Task: estimate the r2SCAN with HSE06 band edges result for H-terminated diamond(111) covered by LaSi₂ (remark: this method failed its lab check).
Answer: Schottky barrier Φn 2.40 eV and Schottky barrier Φp 2.90 eV

Task: estimate the r²SCAN result for Sb_Ge at the NiGe(212)/Ge(001) interface (1.55 × 10¹⁴ atoms per square centimeter) (remark: the Fermi level reaches a band edge; an idealized interface; this method failed its lab check).
Answer: n-type SBH 0.25 eV and ΦBp 0.11 eV

Task: estimate the r2SCAN+rVV10 with HSE06 band edges result for trirutile MgSb₂O₆(100) contacted by WC-type MoP(101̄0) (remark: this method failed a lab check: a barrier's change between two metals on one substrate).
Answer: Schottky barrier Φn 0.00 eV and Schottky barrier Φp 3.27 eV

Task: estimate the r2SCAN with HSE06 band edges result for AlGaSb₂(110) covered by YGa₂ (remark: this method failed its lab check).
Answer: Schottky barrier Φn 0.47 eV and Schottky barrier Φp 0.37 eV